Formula; Space group; System; Method; Remark; Result
B4P3As; I-42m; -; PBEsol; without LO-TO splitting; top zone-centre optical mode 802 cm^-1
LiNb8O10; I41/amd; -; r²SCAN, intrinsic part, bands filled at 300 K; -; "unconventional spin Hall conductivity (r²SCAN, spin polarisation along the spin flow) 137 ħ/e S/cm; spin Hall conductivity (r2SCAN) 56 ħ/e S/cm"
Sc2Te2Se; #9; +4.5% shear strain between [010] and [001]; HSE06; -; lowest optical phonon frequency at Γ (imaginary shown as negative) 59.65 cm^-1
Sn4SeS3; Pmn21; -; r²SCAN+rVV10; -; "mh* along b 0.66 mₑ; hole effective mass along c 1.0 mₑ; hole mass along the a-axis 1.2 mₑ"
ordered W0.25Mo0.75Se2; #187; -; r²SCAN+D3(BJ); -; volume 20.5 A^3/atom
dinickel silicide; #225; on the lattice of Ir2Si; HSE06; -; "DOS within ~0.2 eV of EF 0.349 states/eV per atom; spin polarization near the Fermi level 37.53 %; largest atomic spin magnetic moment 0.306 μB"
La2MgPtO6; #148; -; r2SCAN; -; "ω_max 705 cm^-1; highest zone-centre LO frequency 699 cm^-1; average phonon frequency 325 cm^-1; Debye temperature from the first moment of the phonon density of states 623 K; max. phononic bandgap width 73 cm^-1; zero-point energy 60.4 meV atom⁻¹"
Ti2Pd2In; #127; -; r2SCAN; -; "volumetric mass density 8.30 g/cm^3; decomposition energy (negative if stable) 7 meV atom⁻¹; cohesive energy per atom 4.53 eV/atom; density of states at the Fermi level 0.75 per eV per atom"
Lu3O4F; #5; -; r2SCAN; -; volume 14.4 A^3/atom
TaRuSb(110) covered by GeSe(001); -; -; r²SCAN+rVV10; -; "interface separation energy 1.32 J/m^2; d_min (film–substrate) 2.38 angstrom; interface dipole 0.209 eV"
MnNi14Cu; #123; -; r2SCAN; -; "PDOS(EF) of manganese 3d orbitals per eV per atom of Mn 0.27; PDOS(EF) of nickel 3d orbitals per eV per atom of Ni 1.01; PDOS(EF) of copper 3d orbitals per eV per atom of Cu 0.20"
Sr2Pt4SnGeSi2; #115; 1 + 1 superlattice; WC; doubtful: it includes the strain energy of another functional's geometry; formation enthalpy -0.88 eV/atom
MgHgSn2P4; #82; at 300 K; r²SCAN+rVV10; -; "lattice thermal conductivity along the a axis 4.8 W/(m K); b-axis lattice thermal conductivity 4.8 W/(m K); LTC along the c-axis 3.9 W/(m K)"
Ca3Pt2In3; P-62m; -; r2SCAN; -; "L* 81; CIELAB a* 1; color parameter b* 4; CIELAB chroma C* 4"
C17H12BrF5N2; P1; -; r²SCAN+rVV10 shifted to the HSE06 gap; -; "refractive index in the long-wavelength limit 1.73; clamped-ion dielectric permittivity ε(∞) 3.01; real part of the complex refractive index at 589 nm 1.77; zero-frequency electronic birefringence Δn(0) 0.244; optical anisotropy Δn (589 nm) 0.268; Abbe number 27"
La2Pt2Pd4B; #139; +1% biaxial strain in the (001) plane; r2SCAN; -; "DOS within ~0.2 eV of EF 0.451 states/eV per atom; E_strain 2.133 meV atom⁻¹; half-trace of the in-plane stress tensor (compression negative) 1.567 GPa"
β-silicon nitride; #176; Bi atom occupying a Si lattice site (BiSi), in the growth that favours it most; r²SCAN with HSE06 band edges; -; "formation energy (charge +1, Fermi level at VBM) 5.07 eV; formation energy (charge -1, Fermi level at VBM) 8.84 eV; formation energy (charge -2, Fermi level at VBM) 13.68 eV; formation energy (charge -3, Fermi level at VBM) 18.92 eV"
C9H6O3W; #11; -; r²SCAN+rVV10; -; "me* (DOS) 2.3 mₑ; Nc at 300 K 8.5e+19 per cm³; energy offset of the second conduction band from the first 0.11 eV; hole effective mass mh* 17 mₑ; m*_DOS,h 14 mₑ; effective density of states in the valence band at 300 K 1.4e+21 per cm³"
LaRhPtIn; #187; -; r2SCAN; -; "Re εr at 633 nm wavelength -1.6; optical dielectric constant (imaginary part, 633 nm) 17"
Tl2InGaSe4; I-4; -; r²SCAN shifted to the HSE06 gap with spin–orbit coupling; -; "calculated excess of the optical onset over the energy gap 0.29 eV; photon energy at which the direct absorption coefficient reaches 10 μm⁻¹ 2.62 eV; α_dir(589 nm) 0.00 per μm; ideal solar cell efficiency for a 0.5 μm thick absorber with direct absorption only 13.7 %"
BiCdI; #11; -; r²SCAN+rVV10; -; "nearest-neighbour bond length d(Bi–Cd) 2.81 angstrom; nearest-neighbour bond length d(Cd–I) 2.99 angstrom"
InTa(PO4)2; C2/m; holes; HSE06 with spin–orbit coupling; -; "peak τ-scaled power factor σS²/τ at 300 K 12 ×10¹⁰ W/(m K² s); peak τ-scaled power factor σS²/τ at 600 K 17 ×10¹⁰ W/(m K² s); peak τ-scaled power factor σS²/τ at 900 K 18 ×10¹⁰ W/(m K² s)"
GdCuO3; #167; -; r2SCAN; -; "shear modulus G 77 GPa; elastic modulus (E) 203 GPa"
TiNbCo4Ag2; #115; -; PBEsol; -; "DOS within ~0.2 eV of EF 0.626 states/eV per atom; spin polarization near the Fermi level -58.75 %; largest atomic spin magnetic moment 0.332 μB"